r2SCAN run on VIr3/GaN(0001) metal-semiconductor junction finished: interface energy = 2.06 J/m²
PET-OMat-S (machine-learned potential) run on Ir3Co2 (space group R-3m), (10-11) face, 6.9 Å thick film finished: surface energy = 2.6 J/m²
r2SCAN run on Mo3Si/Ge(110) metal-semiconductor junction finished: interface energy = 1.58 J/m²
r2SCAN run on ScAgAu2 (space group Pmmn) finished: field gradient Vzz (Sc) = -0.44 ×10²¹ V/m², field gradient's asymmetry (Sc) = 0.93, quadrupole coupling size (Sc) = 2.35 MHz, highest NQR line (Sc) = 0.458 MHz, field gradient Vzz (Ag) = -2.66 ×10²¹ V/m², field gradient's asymmetry (Ag) = 0.94
r2SCAN run on Hf5Mn4Ir (space group P4/mmm) finished: resistivity times mean free path along worst axis = 89.9 ×10⁻¹⁶ Ω m²
r²SCAN and r²SCAN+rVV10 run on Ba5P2OS (space group Cmc21) finished: highest polar longitudinal frequency = 378 cm-1
r2SCAN run on Rb2Rh3S4 (space group Fmmm) finished: electron mass (along a) = 2.1 m_e, electron mass (along b) = 3.8 m_e
HISS run on MgCd2HgTe4 (space group P-42m), at 1 GPa finished: theoretical smallest direct gap = 1.862 eV
r2SCAN run on Mg5AgIn (space group P4/mmm) finished: colour CIELAB (L*) = 93, colour CIELAB (a*) = 1, colour CIELAB (b*) = 0.00, colour CIELAB (C*) = 1
r2SCAN run on FrLiCm2O4 (space group Cmcm) finished: electron density of states mass = 0.87 m_e, effective density of conduction states at 300 K = 2.1e+19 per cm³, distance to the next conduction band of its spin = 0.17 eV, hole mass = 4.0 m_e, hole density of states mass = 6.1 m_e, effective density of valence states at 300 K = 3.8e+20 per cm³
r²SCAN+rVV10 run on Nb2B (space group I4/mcm) finished: magnetic moment = 0.0 μB per atom
r2SCAN run on Ni5Pt (space group Cm) finished: magnetisation = 0.69 T, spin polarisation at Fermi level = -74 %
HSE06 run on Sr2GaWO6 (space group P21/c), (011) surface, ending in half a plane of Ga over SrO2, from the bulk band edges finished: surface electron affinity = 2.3 eV
r²SCAN+rVV10 run on IrTe6I3 (space group R-3c), 300 K finished: median speed (heat carriers along the best direction) = 1.2 km/s, median lifetime (heat carriers along the best direction) = 7.3 ps
LDA run on Ca6Pd5Ag (space group Cmmm), (010) face, 7.4 Å thick film (remark: doubtful: it includes the strain energy of another functional's geometry) finished: surface energy = 1.0 J/m²
r2SCAN run on SrRh2O6 (space group P-31m), (10-11) face, top layer 2 O, then Rh, from the bulk band edges finished: surface ionization energy = 5.9 eV